Computed values

At the r2SCAN level, the Sc-Mg-In compound Sc3Mg3In2 [Pm, no. 6] shows a plasma energy of 2.83 eV, a Fermi-surface rms average of v_F of 3.30 ×10⁵ m/s, a product of electrical resistivity ρ and carrier mean free path λ of 23.3 ×10⁻¹⁶ Ω m², a ħω_p,min of 2.54 eV, a Drude plasma energy (maximum over directions) of 3.27 eV and a ρλ along the most favorable axis of 19.9 ×10⁻¹⁶ Ω m².